{"compound": "triclinic CoPd2Sb8", "space_group": "No. 2", "method": "SevenNet-0 (machine-learned potential)", "remark": "doubtful: it relaxed to a cell whose proportions differ from the given one's by over 8%", "conventional cell volume (Z = 1) [Å³]": 261.8}
{"compound": "cubic Mg3P2", "space_group": "No. 224", "method": "PBEsol", "unit cell volume [Å³]": 214.1, "number of formula units Z": 2, "volume per atom [Å³]": 21.41}
{"compound": "ScMgCo4B4", "space_group": "P4/mmm", "method": "r²SCAN", "volume of the conventional unit cell [Å³]": 98.50, "number of formula units Z": 1}
{"compound": "tetragonal LaTa2Ru3", "space_group": "No. 123", "method": "HSE03", "cell volume (6 atoms) [Å³]": 107.0}
{"compound": "AlAsO4", "space_group": "I-4", "method": "PBEsol", "unit-cell volume [Å³]": 197.5, "number of formula units Z": 2}
{"compound": "KVS2O8", "space_group": "C2/m", "method": "r²SCAN", "unit-cell volume (24 atoms) [Å³]": 329.5, "volume per atom [Å³]": 13.73}
{"compound": "hexagonal Co6BeP4", "space_group": "No. 187", "method": "r²SCAN", "conventional cell volume [Å³]": 122.0, "number of formula units Z": 1}
{"compound": "tetragonal RbMnSb", "space_group": "No. 129", "method": "PET-OMat-S (machine-learned potential)", "unit cell volume (6 atoms) [Å³]": 200.6, "volume per atom [Å³]": 33.43}